Computed values

r2SCAN with HSE06 band edges gives interstitial copper in LaHPo (P$\bar{6}$m2, no. 187) a no. of unpaired electrons for defect charge +2 of 1 and a no. of unpaired electrons for defect charge +1 of 0.00.
r2SCAN+rVV10 predicts that Cs$_{3}$PaU$_{2}$Se$_{6}$ (C2/m, no. 12) has a formation energy per atom of -1.60 eV atom⁻¹.
r2SCAN+rVV10 gives CaAg$_{2}$F$_{12}$ (P$\bar{4}$m2, no. 115) an energy above the ground-state hull of 55 meV atom⁻¹, an energy of cohesion of 2.76 eV atom⁻¹ and a density of 3.57 g/cm³.
DD-RSH-CAM with spin-orbit coupling predicts that Cu$_{3}$N (Pm$\bar{3}$m, no. 221) (on the r2SCAN structure) has a theoretical minimum direct energy gap of 2.07 eV. In the lab, Cu3N (Pm-3m) shows a smallest direct gap of 1.77 eV (direct Tauc gap, N-rich film sputtered in N2+Ar at 3.5 Pa, surface oxidised, transmission).